DFT results

When tetragonal K₈CsBr (space group P4/nmm) is calculated with optB86b-vdW, the cell volume V is 1319 Å³ and the number of atoms in the cell is 20.

When trigonal YLaO₃ (space group P3m1) is calculated with revPBE, the cell volume V (5 atoms) is 77.49 Å³ and the volume per atom is 15.50 Å³.

We ran DFT (r2SCAN) on orthorhombic Sc₂S₂Te (space group Immm) and found that its cell volume V is 252.6 Å³, its number of atoms in the cell is 10 and its volume per atom is 25.26 Å³.

We ran DFT-PBEsol on hexagonal Pd₅Ba (space group P6/mmm) and found that its cell volume V (6 atoms) is 112.1 Å³.

We ran DFT-PBE on tetragonal SnPbF₄ and found that its cell volume V (Z = 2) is 216.7 Å³.

When Zr2TaTiSi4 (space group Pm) is calculated with PET-OMat-S (machine-learned potential), the cell volume V is 131.3 Å³ and the number of atoms in the cell is 8.

When orthorhombic Hf₂CuLaN₄ (space group Cmcm) is calculated with r2SCAN+SOC, the cell volume V (32 atoms) is 405.1 Å³ and the volume per atom is 12.66 Å³.

We ran DFT (r2SCAN) on cubic BiRbCs₂H₆ (space group Fm3̄m) and found that its cell volume V is 963.8 Å³, its number of atoms in the cell is 40 and its volume per atom is 24.10 Å³.

We ran PBE+U on orthorhombic MnLi₄O₄ (space group Cmcm) and found that its cell volume V is 356.8 Å³, its number of formula units Z is 4 and its volume per atom is 9.910 Å³.

We ran r2SCAN+rVV10 on Ta4WRe (space group P4/mmm) and found that its cell volume V (Z = 1) is 101.0 Å³ and its volume per atom is 16.83 Å³.

When hexagonal GaTa₃C₂ (space group P6₃/mmc) is calculated with DFT (r2SCAN), the cell volume V is 157.6 Å³ and the number of atoms in the cell is 12.

When CdZnSi2As4 (space group P2221) is calculated with r2SCAN+rVV10, the cell volume V (16 atoms) is 359.7 Å³.

We ran optPBE-vdW on tetragonal SrBa₂NSb (space group P4/mmm) and found that its cell volume V is 160.2 Å³ and its number of formula units Z is 1.

When tetragonal Bi₂PbO₆ (space group P4₂/mnm) is calculated with DFT (r2SCAN), the cell volume V (Z = 2) is 268.6 Å³.

We ran r2SCAN+rVV10 on CaGeOSe2 (space group P212121) and found that its cell volume V (20 atoms) is 449.4 Å³.

We ran DFT-PBEsol on NiAs-type CuSn (space group P6₃/mmc) and found that its cell volume V (Z = 2) is 73.17 Å³.

We ran r2SCAN50 on CsKNiCl5 (space group Imm2) and found that its cell volume V (Z = 2) is 492.1 Å³.

We ran DFT-PBEsol on tetragonal Zr₃Hf₂C₂N₃ (space group I4/mmm) and found that its cell volume V is 239.7 Å³ and its number of formula units Z is 2.

We ran r2SCAN+rVV10 on rhombohedral Bi₂AlSe₄ (space group R3̄m) and found that its cell volume V (hexagonal axes, 21 atoms) is 527.6 Å³.

We ran GFN1-xTB (tight binding) on hexagonal Mo₂WS₄Se₂ (space group P6̄m2) (remark: doubtful: it relaxed to a cell whose proportions differ from the given one's by over 8%) and found that its cell volume V is 166.3 Å³ and its number of atoms in the cell is 9.

When orthorhombic AuBaSeF (space group Cmme) is calculated with r2SCAN+rVV10, the cell volume V (16 atoms) is 369.4 Å³.

When Pb2ZrTiO6 (space group Imm2) is calculated with DFT-PBEsol, the cell volume V is 265.6 Å³ and the number of atoms in the cell is 20.

We ran TM on cubic AlNi₂Mn (space group Fm3̄m) and found that its cell volume V is 187.1 Å³ and its number of atoms in the cell is 16.

When monoclinic GaScZnO₄ (space group P2/m) is calculated with DFT (r2SCAN), the cell volume V is 158.2 Å³, the number of atoms in the cell is 14 and the volume per atom is 11.30 Å³.

We ran DFT (r2SCAN) on orthorhombic La₄N₃F (space group Cmmm) and found that its cell volume V (16 atoms) is 292.6 Å³.

When triclinic LuNa₃BrCl₅ (space group P1) is calculated with HISS, the cell volume V is 270.5 Å³ and the number of formula units Z is 1.

We ran DFT (r2SCAN) on hexagonal Lu₂MgB₆ (space group P6/mmm) and found that its cell volume V is 95.96 Å³ and its number of formula units Z is 1.

When tetragonal Zn₄SeTe₃ (space group I4̄2m) is calculated with MACE-MPA-0 (machine-learned potential), the cell volume V is 451.0 Å³ and the number of formula units Z is 2.

We ran DFT-PBEsol on rhombohedral Ga₃VZr₂ (space group R3̄m) and found that its cell volume V (hexagonal axes) is 299.4 Å³, its number of formula units Z is 3 and its volume per atom is 16.63 Å³.

We ran DFT (r2SCAN) on orthorhombic SnPbSTe (space group Pmm2) and found that its cell volume V is 124.8 Å³ and its number of formula units Z is 1.

When Ba2MnTaO6 (space group Fm-3m) is calculated with DFT (r2SCAN), the cell volume V is 533.0 Å³, the number of atoms in the cell is 40 and the volume per atom is 13.32 Å³.

We ran hybrid DFT (HSE06) on KNa2Au3As2 (space group R-3m) and found that its cell volume V (hexagonal axes) is 587.8 Å³, its number of formula units Z is 3 and its volume per atom is 24.49 Å³.